DFT results

According to r2SCAN+rVV10 with HSE06 band edges, the HoRh (110)/SiO2 (001) (I-42d) interface (remark: this method failed a lab check: a barrier's change between two metals on one substrate; 4f levels left out) has an electron barrier of 3.19 eV and a hole barrier of 4.64 eV.
According to PBEsol+DMFT, the (11-20) surface plane of hexagonal NbAu2 (space group P6/mmm) (film 4.6 angstroms in thickness) has a largest lasting moment of a d shell in the paramagnet of 0.389 μB, a largest instantaneous moment of a d shell of 1.826 μB and a mass enhancement of the quasiparticles of 1.208.
At the DFT (r2SCAN) level, RbGaH (space group R-3m) (on the lattice of KGaH) shows a density of states within about 0.2 eV of the Fermi level of 0.043 states/eV per atom.
According to DFT (r2SCAN), tetragonal Pd5InAs (space group P4/mmm) has a computed band gap of 0.00 eV.
At the DFT (r2SCAN) level, tetragonal MnNi2Cu (space group P4/mmm) shows a colour CIELAB (L*) of 77, a colour CIELAB (a*) of 3, a colour CIELAB (b*) of 1 and a colour CIELAB (C*) of 3.
At the DFT (r2SCAN) level, tetragonal Cu5Ag3 (space group P4/mmm) shows an electrons per atom (filled shells, Cu 3d) of 9.8, a band centre from the Fermi level (filled shells, Cu 3d) of -2.89 eV, an electrons per atom (filled shells, Ag 4d) of 9.9 and a band centre from the Fermi level (filled shells, Ag 4d) of -4.94 eV.
According to r2SCAN+rVV10, monoclinic Rb2Y2SnS6 (space group C2/m) has a mean Bader basin volume (Rb) of 28.3 Å³, a mean Bader basin volume (Y) of 14.4 Å³, a mean Bader basin volume (Sn) of 14.8 Å³ and a mean Bader basin volume (S) of 32.9 Å³.
According to DFT (PBEsol), tetragonal Ti2MnIr2NiAl2 (space group P-4m2) has a bulk modulus of 221 GPa.
According to SevenNet-l3i5 (machine-learned potential), HfZr2PdNi3As4 (space group Pm) has a bulk modulus of 130 GPa.
According to r2SCAN+D3(BJ), B2 CdO (under 3 GPa) has a density of states within about 0.2 eV of the Fermi level of 0.238 states/eV per atom and a mean Fermi velocity of 1.530 10⁵ m/s.
At the hybrid DFT (HSE06) level, CsKCa2As2 (space group P4mm) shows a computed least direct gap of 2.26 eV and a computed band gap with spin-orbit coupling of 1.91 eV.
At the hybrid DFT (HSE06) level, PbCdSn2Se4 (space group P2/m) (-0.75% uniaxial strain along [100]) shows a volume of 26.6 Å³ per atom.